Simulation summary

AgP2HS6 in No. 15 / r2SCAN / ΔHf -0.17 eV per atom